Calculated properties

When Mg₂Ni₃Si in R-3m, No. 166 is calculated with DFT-r2SCAN, the hyperbolic bandwidth is 0.00 eV and the average interband ε₂ between 800 and 2500 nm is 49. When MgPt3 in I4/mmm is calculated with DFT-r2SCAN, the hyperbolic bandwidth is 0.00 eV and the average interband ε₂ between 800 and 2500 nm is 56. When CaRhIrSn2 in P4/nmm is calculated with DFT-r2SCAN, the hyperbolic bandwidth is 0.00 eV and the average interband ε₂ between 800 and 2500 nm is 44. We ran DFT-r2SCAN on CaCuIn₂ in Cmcm, No. 63 and found that its hyperbolic bandwidth is 0.00 eV and its average interband ε₂ between 800 and 2500 nm is 33. When Pd12SnBi3 in P4/mmm is calculated with DFT-r2SCAN, the hyperbolic bandwidth is 0.00 eV and the average interband ε₂ between 800 and 2500 nm is 28. When LaRhPdGa₂ in I-4m2, No. 119 is calculated with DFT-r2SCAN, the hyperbolic bandwidth is 0.00 eV and the average interband ε₂ between 800 and 2500 nm is 33. We ran DFT-r2SCAN on MgAg₆Ga₂ in C2/m, No. 12 and found that its hyperbolic bandwidth is 0.00 eV and its average interband ε₂ between 800 and 2500 nm is 36. When Ca₂Pd₅Zn₂Ga in P4/mbm, No. 127 is calculated with DFT-r2SCAN, the hyperbolic bandwidth is 0.00 eV and the average interband ε₂ between 800 and 2500 nm is 35. When Y₃ZrIr₈ in R3m, No. 160 is calculated with DFT-r2SCAN, the hyperbolic bandwidth is 0.00 eV and the average interband ε₂ between 800 and 2500 nm is 60. When CaIr₂Ga₂ in I4/mmm, No. 139 is calculated with DFT-r2SCAN, the hyperbolic bandwidth is 0.00 eV and the average interband ε₂ between 800 and 2500 nm is 29. When CrPt6Ga in P4/mmm is calculated with DFT-r2SCAN, the hyperbolic bandwidth is 0.00 eV and the average interband ε₂ between 800 and 2500 nm is 40. When RhCuZn6 in Pmm2 is calculated with DFT-r2SCAN, the hyperbolic bandwidth is 0.00 eV and the average interband ε₂ between 800 and 2500 nm is 41. When MgCu₆Zn₆ in Immm, No. 71 is calculated with DFT-r2SCAN, the hyperbolic bandwidth is 0.00 eV and the average interband ε₂ between 800 and 2500 nm is 42. We ran DFT-r2SCAN on LaOs2 in P63/mmc and found that its hyperbolic bandwidth is 0.00 eV and its average interband ε₂ between 800 and 2500 nm is 55. We ran DFT-r2SCAN on HoNi₂Si₂ in I4/mmm, No. 139 and found that its hyperbolic bandwidth is 0.00 eV and its average interband ε₂ between 800 and 2500 nm is 28. When Nb₄AuGeC₂ in P-6m2, No. 187 is calculated with DFT-r2SCAN, the hyperbolic bandwidth is 0.00 eV and the average interband ε₂ between 800 and 2500 nm is 47.